[r2SCAN with spin-orbit coupling] cubic NaSrHgBi (space group F-43m, No. 216): spin splitting at the conduction edge in r2SCAN = 100 meV, linear coefficient of the conduction edge's spin splitting in r2SCAN = 2.09 eV Å, share of Rashba's pattern in the conduction edge's spins in r2SCAN = 100 %, share of the conduction edge's spins on one axis in r2SCAN = 50 %, overall share of the conduction edge's spins on one axis in r2SCAN = 33 %, valley splitting of the valence edge in r2SCAN = 0.000 meV